Calculated properties

Within DFT-r2SCAN, tetragonal Zr5GaSn2 [I4/mcm, no. 140] is found to have an elastic tensor component C11 of 221 GPa, an elastic tensor component C12 of 83.1 GPa, an elastic tensor component C13 of 64.2 GPa, an elastic tensor component C33 of 171 GPa, an elastic tensor component C44 of 42.6 GPa and an elastic tensor component C66 of 76.0 GPa.
The Mg(2p) photoemission peak of wolframite-type MgWO4 (reference: magnesium, in space group 194) was studied in DFT-r2SCAN, where its binding energy E_B (E_VBM = 0) equals 47.83 eV, its core-level shift (CLS) equals -1.67 eV, its initial-state term of the binding energy shift ΔE_B equals -3.84 eV and its final-state contribution to the core-level shift equals 2.17 eV.